First-principles data

- CsSbS₂ in P2₁/c, (100) slab, top layer Cs, then S, from the bulk band edges: r²SCAN+rVV10 E_vac − E_VBM 4.25 eV
- FeAl₂F₉ in P3̄m1, (011̄1) slab, top layer a half layer of F, then FeAl₂F₆, from the bulk band edges: r²SCAN+U E_vac − E_VBM 11.32 eV
- NiHfF₆ in Fm3̄m, (100) slab, top layer a half layer of F, then NiHfF₄, from the bulk band edges: r²SCAN+U E_vac − E_VBM 9.37 eV
- AuGaTe3 in P-1, (010) surface, 12.8 Å film: DFT (LDA) E_vac − E_VBM 4.67 eV